Computed values

Formula	Symmetry	Method	States at the Fermi level [per eV per atom]
intermetallic Ru3Rh13	Amm2, No. 38	DFT (r2SCAN)	1.14